Within DFT-r2SCAN, NaW₂O₆ in I4/mmm, no. 139 is found to have a ratio of the two largest principal plasma energies (smaller/larger) of 1, an imaginary part of the interband dielectric function averaged over 800–2500 nm of 0.4, a mean absorption cross section per unit volume of a small sphere in water at wavelengths from 700 to 1350 nm of 48.5 μm² per μm³ and a mean absorption cross section per unit volume of a small sphere in water at wavelengths from 400 to 700 nm of 3.1 μm² per μm³.

MgPdPb in F4̄3m, no. 216 was studied in DFT-r2SCAN, where its ratio of the two largest principal plasma energies (smaller/larger) equals 1.